PbTi(PO<sub>4</sub>)<sub>2</sub> [C2/c], conduction electrons
functional: HSE06 + spin-orbit coupling
Seebeck coefficient at 600 K and a carrier concentration of 1e+18 cm⁻³: -776 μV/K
Seebeck coefficient at 600 K and a carrier concentration of 1e+19 cm⁻³: -577 μV/K
Seebeck coefficient at 600 K and a carrier concentration of 1e+20 cm⁻³: -379 μV/K
Seebeck coefficient at 600 K and a carrier concentration of 1e+21 cm⁻³: -181 μV/K

Hf<sub>2</sub>Nb<sub>2</sub>CN<sub>3</sub> [Pmmm]
functional: AM05
electronic density of states near the Fermi level (within about 0.2 eV): 0.363 states/eV per atom

RbZnRuCl<sub>6</sub> [P312]
functional: r2SCAN+rVV10
Ru magnetic moment: 0.72 μB
Cl magnetic moment: 0.02 μB

Sc<sub>3</sub>In<sub>2</sub>GaN<sub>6</sub> [P3m1], +3.38% shear strain between [1-100] and [0001]
functional: GW (G0W0@HSE06)
theoretical band gap E<sub>g</sub>: 2.48 eV